## AcBeH₅ (space group No. 167)
r2SCAN shifted to the HSE06 gap results
n_∞: 2.27
high-frequency dielectric constant: 5.15
refractive index at a wavelength of 589 nm: 2.38
Δn (long-wavelength limit): 0.118
birefringence value (Δn) at λ = 589 nm: 0.144
Abbe number (ν_d): 16

## GdKSSe (space group No. 160), on the lattice of KLaSSe
r²SCAN results
magnetic moment per atom: 1.8 μ_B/atom

## CaLaMg₂ (space group No. 123)
r²SCAN results
width of the hyperbolic region: 0.00 eV
avg. Im ε_inter for λ from 800 to 2500 nm: 41

## H₆InKRu (space group No. 149)
r²SCAN results
basal-plane hole effective mass: 6.9 mₑ

## CsMnNaS₃ (space group No. 63)
r2SCAN+rVV10 results
ω_p: 1.04 eV
RMS Fermi velocity: 2.16 ×10⁵ m/s
product of electrical resistivity ρ and carrier mean free path λ: 109 ×10⁻¹⁶ Ω m²
minimum unscreened plasma frequency: 0.26 eV
Drude plasma energy (maximum over directions): 1.73 eV
figure of merit ρλ along the optimal transport axis: 42.1 ×10⁻¹⁶ Ω m²

## AuSeSn₂ (space group No. 166), 119Sn Mössbauer spectrum
r2SCAN+rVV10 results
Sn IS vs. CaSnO₃ or SnO₂: 2.75 mm/s
quadrupole splitting ΔE_Q of Sn: -0.12 mm/s
electric field gradient (EFG) V_zz at tin nuclei: 1.49 ×10²¹ V/m²
EFG asymmetry parameter η at the Sn site: 0.00

## CoH₆Li₄ (space group No. 128)
r²SCAN results
reflectivity at 450 nm: 7 %
reflectivity at 550 nm: 3 %
reflectivity at 633 nm: 28 %
reflectivity at 650 nm: 37 %

## Hg₂Mg₃Sr (space group No. 191)
r2SCAN, from the optical spectrum results
free-carrier plasma frequency ω_p: 5.31 eV

## FeLuO₆Sr₂ (space group No. 225)
vdW-DF2 results
enthalpy of formation: -2.8 eV/atom

## Ba(BrO₃)₂·H₂O (space group No. 15), free holes
r2SCAN+SOC results
remark: The holes are so heavy that they may hop rather than move in bands, which the calculation assumes
Seebeck coefficient at 900 K and a carrier concentration of 1e+18 cm⁻³: 827 μV/K
Seebeck coefficient at 900 K and a carrier concentration of 1e+19 cm⁻³: 629 μV/K
Seebeck coefficient at 900 K and a carrier concentration of 1e+20 cm⁻³: 430 μV/K
Seebeck coefficient at 900 K and a carrier concentration of 1e+21 cm⁻³: 230 μV/K

## Hf₀.₆₃₃Ti₀.₃₆₇S₃ (space group No. 11), random-alloy phase
r2SCAN+rVV10 results
enthalpy of formation: -1.3 eV/atom

## Ca₄Ir₆O₁₉ (space group No. 197)
HSE06 results
maximum absolute site-projected moment within Ir spheres: 0.72 μB
maximum absolute site-projected moment within O spheres: 0.23 μB

## CoIr3 (space group C2/m), (001) surface, ending in half a plane of Co over Ir
r²SCAN results
scalar surface stress ½ Tr f (positive if tensile): 1.8 N/m

## F₅NaNp (space group No. 15)
r²SCAN results
abs(m_spin) on Np (SOC): 2.40 μB
net spin magnetisation including spin-orbit coupling: 2.87 μB per formula unit

## B2 MnZn, (110) facet
r²SCAN results
E_surf: 1.5 J/m^2

## Ca₂Ir₃Np (space group No. 166)
r²SCAN results
Re ε_r at 633 nm wavelength: 8.0
ε_2 at 633 nm: 21